DFT results

Formula; Symmetry; Case; Method; Remark; Result
Yb4OCl6; No. 186; -; r2SCAN; -; "stiffness coefficient c11 72.4 GPa; stiffness coefficient c12 38.5 GPa; stiffness coefficient c13 30.6 GPa; stiffness coefficient c33 76.1 GPa; stiffness coefficient c44 15.1 GPa"
TiAl3-type InPd3; No. 139; +2.25% uniaxial deformation along [110], cell otherwise fixed; PBEsol; without LO-TO splitting; maximum zone-center phonon frequency (no LO-TO splitting) 196 1/cm
TlMnRhSe3; Cmcm; -; r2SCAN; -; "minimum Mn–Se interatomic distance 2.44 Å; minimum Rh–Se interatomic distance 2.57 Å; minimum Tl–Se interatomic distance 3.35 Å"
AuPtLaZn; No. 160; -; PET-MAD-S 1.6 (machine-learned potential); -; lowest zone-centre optic mode frequency (negative when imaginary) 78.93 1/cm
HfSn on CdSe(0001); -; -; r2SCAN with HSE06 band edges; this method failed its lab check; "electron Schottky barrier -0.40 eV; hole Schottky barrier 1.82 eV"
ScBiTe3; No. 160; electron transport; r2SCAN + SOC; The undoped crystal's own electrons and holes change the coefficient by 10 μV/K or more up to 10¹⁹ per cm³ at 300 K, up to 10¹⁹ at 600 K and up to 10²⁰ at 900 K, and the second set's often at heavier doping and lower temperature too. Those values, of which some even have their sign reversed, hang on the gap, and on giving electrons and holes the same relaxation time. r2SCAN usually makes a gap too narrow. HSE06 gives these bands a gap of 0.02 eV; "600 K Seebeck coefficient when doped to 1e+19 carriers per cubic centimeter -54 μV K⁻¹; 600 K Seebeck coefficient when doped to 1e+20 carriers per cubic centimeter -110 μV K⁻¹"
Bi4Sr10O3; No. 139; (103) facet, terminated by SrO over Sr; r2SCAN+rVV10; -; work function φ 2.7 eV
cubic TbHg(110)/kesterite-type Cu2ZnSnS4(100) interface; -; -; r2SCAN+rVV10; -; "shortest distance across the interface 2.59 Å; dipole potential step across the interface -0.88 eV"
ScZrRuFe; F-43m; -2.25% biaxial strain in the (001) plane, other dimensions held; PBEsol; -; "density of states within about 0.2 eV of the Fermi energy 0.641 states/eV per atom; average electron speed at the Fermi level 4.445 10⁵ m/s; total energy per atom referenced to zero strain 20.70 meV atom⁻¹; average in-plane normal stress (+ tensile, − compressive) -10.08 GPa"
RuLaSi; No. 129; -; r2SCAN; -; "free-carrier plasma frequency 3.5 eV; root mean square electron velocity on the Fermi surface 0.37 ×10⁶ m/s; density of states at the Fermi level for both spins 0.77 per eV per atom; total e–ph coupling constant 0.51; transport electron-phonon coupling constant 0.59; λtr-weighted median phonon energy 12 meV"
SnFeZnO4; No. 74; -; HSE06; -; "electronic dielectric constant 3.92; refractive index 1.98; birefringence 0.058; below-gap reflectance 0.108; electronic polarizability 9.69 Å³ per formula unit"
AlNiRuTi; No. 216; point defect Al_Ru[0], 32-atom supercell, referenced to the pure elements; LAK; doubtful: it includes the strain energy of another functional's geometry; energy of formation 1.7 eV